Simulation summary

With HSE, we obtain for RbAuO in I4/mmm a calculated band gap of 2.7 eV.
Calculations on MoGa in Cmcm with MACE-MPA-0 (machine-learned potential) yield a lowest optical phonon at the zone centre (negative if imaginary) of -64.09 cm⁻¹.
With r²SCAN+rVV10 with HSE06 band edges, we obtain for a magnesium vacancy defect in ordered Mg0.5Zn0.5Te in P-4m2 (Δμ at the growth limit of lowest defect ΔHf) (remark: further charges may be stable) a formation energy with Fermi level in mid gap of 1.08 eV.
With r²SCAN + spin-orbit coupling, we obtain for Ca2GeTe3 in Immm a valence spin splitting of 0.00 meV, a valence spin splitting coefficient α of 0.00 eV Å, a conduction spin splitting of 0.00 meV and a conduction spin splitting coefficient α of 0.00 eV Å.
Calculations on Y3Au4Ga2 in C2/m with optB88-vdW yield a density of states within about 0.2 eV of the Fermi level of 0.514 states/eV per atom.
With r²SCAN with HSE06 band edges, we obtain for Ge vacancy in Be2GeSiP4 in I-4 (remark: further charges may be stable) an emission width at 300 K (hole capture at charge 0) of 0.32 eV.
With r²SCAN, we obtain for the (12-1) surface of LiYSiO4 in P21/c (ending in O over O and 2 O) a surface energy of 1.0 J/m².
Calculations on AgIn2Al in R3m with r²SCAN yield a reflectance (450 nm) of 85 %, a reflectance (550 nm) of 84 %, a reflectance (633 nm) of 82 % and a reflectance (650 nm) of 82 %.
With r²SCAN + spin-orbit coupling, we obtain for electrons in NaGe2N3 in Cmc2_1 a Seebeck coefficient at 300 K (doping 1e+18 per cm³) of -331 μV/K, a Seebeck coefficient at 300 K (doping 1e+19 per cm³) of -150 μV/K and a Seebeck coefficient at 300 K (doping 1e+20 per cm³) of -41 μV/K.
Calculations on the (100) facet of C9H7AgBF4N7 in P2_1/m (outermost layer 2 H, subsurface 2 H, 2 C (out of C4N2), 2 C, 2 C, 3 N, 2 H, C2N2 (out of C4N2), F and F, from the bulk band edges) with r²SCAN+rVV10 yield a surface ionization energy of 4.6 eV.
Calculations on nickel replacing tin in BiSnSbO6 in P312 with r²SCAN with HSE06 band edges (remark: further charges may be stable) yield a unpaired electrons (charge 0) of 0.00, a unpaired electrons (charge -1) of 1 and a unpaired electrons (charge -2) of 2.
With r²SCAN+rVV10, we obtain for a-Ag0.07Ge0.26Te0.22Se0.45 (remark: a learned potential made the glass) a harmonic heat capacity (100 K) of 0.202 J/(g K), a harmonic heat capacity (150 K) of 0.236 J/(g K), a harmonic heat capacity (200 K) of 0.252 J/(g K), a harmonic heat capacity (250 K) of 0.260 J/(g K), a harmonic heat capacity (300 K) of 0.265 J/(g K) and a harmonic heat capacity (400 K) of 0.270 J/(g K).